First-principles data

Bi2Ca4Te (space group #122) by r²SCAN + spin-orbit coupling (remark: The undoped crystal's own electrons and holes change the coefficient by 10 μV/K or more up to 10¹⁸ per cm³ at 900 K, and the second set's often at heavier doping and lower temperature too. Those values hang on the gap, and on giving electrons and holes the same relaxation time. r2SCAN usually makes a gap too narrow. HSE06 gives these bands a gap of 1.19 eV) => undoped electrical conductivity over relaxation time along the a axis at 600 K 0.00072 ×10¹⁸ per Ω m s, undoped electrical conductivity over relaxation time along the a axis at 900 K 0.030 ×10¹⁸ per Ω m s, conductivity-to-relaxation-time ratio (undoped, c direction, 600 K) 0.00052 ×10¹⁸ per Ω m s, conductivity-to-relaxation-time ratio (undoped, c direction, 900 K) 0.025 ×10¹⁸ per Ω m s